DFT results

Calculations on SrCdO2 [P63mc] with r²SCAN yield a total magnetic moment of 0.00 μB/formula unit.
With r²SCAN, we obtain for CdCo3S4 [P-43m] a net magnetic moment of 0.00 μB/formula unit.
Calculations on SrRuO3 [Cmcm] with r²SCAN yield a net magnetic moment of 0.00 μB per formula unit.
With GGA-PBEsol, we obtain for TlCu2Te2 [I4/mmm] a magnetic moment per formula unit of 0.00 μB.
Calculations on B2 TiNi with r²SCAN+rVV10 yield a net magnetic moment of 0.00 μB per formula unit.
Calculations on FeCo2Ge2 [Pmma] with r²SCAN (remark: the magnetic order is undecided) yield a magnetic moment of 3.64 μB per formula unit.
With r²SCAN, we obtain for AgCuVO4 [Pnma] a net moment per formula unit of 0.00 μB.
Calculations on Ba3Ag2S4 [C2/m] with r²SCAN+rVV10 yield a total spin moment per formula unit of 0.00 μB.
With GGA-PBE, we obtain for FeCo3S8 [R-3] a magnetic moment of 2.98 μB/formula unit.
With r²SCAN, we obtain for ScOs2 [Fd-3m] a total spin moment per formula unit of 0.00 μB.
With HSE, we obtain for WSeCl3 [C2/m] a net moment per formula unit of 0.00 μB.
With r²SCAN, we obtain for ScFeSi [Pnma] a magnetic moment of 0.00 μB/formula unit.